First-principles data

* orthorhombic TiFe6Ga (Cmmm): r2SCAN meta-GGA average imaginary part of the interband relative permittivity (800–2500 nm) 45